Calculated properties

[r2SCAN meta-GGA] BaHf(PO4)2 (C2/m): avg. Bader vol. (Ba) = 25.7 Å3, avg. Bader vol. (Hf) = 9.8 Å3, avg. Bader vol. (P) = 2.8 Å3, avg. Bader vol. (O) = 16.7 Å3